We ran r2SCAN meta-GGA on Na₂Cu₂(P₂O₇)F₂ [C2/c] and found that its energy above hull is 0.0 meV/atom, its cohesive energy is 4.69 eV/atom and its density is 3.68 g/cm³.